When AuBO2 (#155) is calculated with DFT-PBE, the unit-cell volume (hexagonal axes) is 1253 Å³, the number of atoms in the cell is 36 and the volume per atom is 34.81 Å³. When beta-UO2(SO4) is calculated with DFT (r2SCAN), the cell volume (32 atoms) is 514.9 Å³.